DFT results

Crystal & Symmetry & Method & Remark & Result \\
\hline
Ba3FeOsO7 & I4mm & r²SCAN+U & - & largest atomic moment 3.84 μB; magnetisation 0.00 T; lead of parallel spins over the best other order -159 meV per magnetic atom \\
W$_3$UB$_6$ & No. 187 & DFT-r2SCAN & the magnetic order is undecided & largest atomic moment 1.04 μB; magnetisation 0.15 T; size of the spin polarisation at Fermi level 3 %; lead of parallel spins over the best other order 2.4 meV per magnetic atom \\
Cs7Fe4As4Cl5 & P4/mmm & DFT-r2SCAN & - & largest atomic moment 2.92 μB; magnetisation 0.00 T; size of the spin polarisation at Fermi level 0.0 %; lead of parallel spins over the best other order -368 meV per magnetic atom \\
Fe$_3$Ba$_2$O$_6$Te & No. 42 & DFT-r2SCAN & - & largest atomic moment 3.50 μB; magnetisation 0.00 T; lead of parallel spins over the best other order -473 meV per magnetic atom \\